{"compound": "SrReH9", "space_group": "No. 194", "method": "LDA", "unit cell volume (22 atoms) [Å³]": 185.8}
{"compound": "WSnO4", "space_group": "No. 52", "method": "r2SCAN", "unit cell volume (Z = 4) [Å³]": 331.1}
{"compound": "Ti8Ru3Si5", "space_group": "No. 97", "method": "r2SCAN", "unit cell volume [Å³]": 474.2, "number of formula units Z": 2}
{"compound": "Ag2CO3", "space_group": "No. 12", "method": "PET-MAD-S 1.6 (machine-learned potential)", "unit cell volume [Å³]": 305.3, "number of atoms in the cell": 24}
{"compound": "Al4Ta3NbO16", "space_group": "No. 71", "method": "PBEsol", "unit cell volume (48 atoms) [Å³]": 496.3}
{"compound": "YHf2Ga2", "space_group": "No. 127", "method": "r2SCAN", "unit cell volume (Z = 2) [Å³]": 206.4, "volume per atom [Å³]": 20.64}
{"compound": "SnGeSi10", "space_group": "Cm", "method": "AM05", "unit cell volume [Å³]": 512.2, "number of formula units Z": 2}
{"compound": "Ba2LuSbO6", "space_group": "Fm-3m", "method": "r2SCAN+D3(BJ)", "unit cell volume [Å³]": 580.0, "number of atoms in the cell": 40, "volume per atom [Å³]": 14.50}
{"compound": "GaAl3AsSb3", "space_group": "No. 156", "method": "revM06", "unit cell volume [Å³]": 217.9, "number of atoms in the cell": 8, "volume per atom [Å³]": 27.24}
{"compound": "Y2Hf2N3", "space_group": "No. 12", "method": "r2SCAN", "unit cell volume (Z = 2) [Å³]": 212.0}
{"compound": "NiIr3Co4", "space_group": "C222", "method": "PBEsol", "unit cell volume [Å³]": 188.5, "number of formula units Z": 2, "volume per atom [Å³]": 11.78}
{"compound": "Cr2IrRh", "space_group": "No. 123", "method": "HSE06", "unit cell volume (4 atoms) [Å³]": 50.12}
{"compound": "FeCo4Pt6Cu", "space_group": "Pmm2", "method": "r2SCAN", "unit cell volume [Å³]": 162.1, "number of formula units Z": 1}
{"compound": "Tm3CoGe3", "space_group": "No. 63", "method": "PBE", "unit cell volume (28 atoms) [Å³]": 557.8}
{"compound": "AsSb", "space_group": "No. 12", "method": "PBEsol", "unit cell volume (8 atoms) [Å³]": 202.0}
{"compound": "AlP", "space_group": "P-6m2", "method": "LDA", "unit cell volume [Å³]": 32.30, "number of formula units Z": 1, "volume per atom [Å³]": 16.15}
{"compound": "Ge7C", "space_group": "No. 8", "method": "r2SCAN", "unit cell volume (Z = 2) [Å³]": 316.9}
{"compound": "CuHBS3O12", "space_group": "No. 2", "method": "r2SCAN+U", "unit cell volume (Z = 2) [Å³]": 415.1}
{"compound": "Ba2La3Ti3NbO15", "space_group": "P3c1", "method": "r2SCAN", "unit cell volume [Å³]": 636.0, "number of atoms in the cell": 48}
{"compound": "Tl2AgGa3Al4S12", "space_group": "No. 1", "method": "r2SCAN", "unit cell volume [Å³]": 522.3, "number of atoms in the cell": 22}
{"compound": "MgScRuCu", "space_group": "No. 216", "method": "BEEF-vdW", "unit cell volume [Å³]": 260.5, "number of atoms in the cell": 16, "volume per atom [Å³]": 16.28}
{"compound": "AgSn4", "space_group": "Ccce", "method": "r2SCAN+D3(BJ)+SOC", "unit cell volume [Å³]": 503.2, "number of atoms in the cell": 20}
{"compound": "GeSi2", "space_group": "Cmcm", "method": "r2SCAN", "unit cell volume [Å³]": 206.2, "number of formula units Z": 4}
{"compound": "Cu3Sb2", "space_group": "No. 72", "method": "r2SCAN", "unit cell volume (20 atoms) [Å³]": 357.8}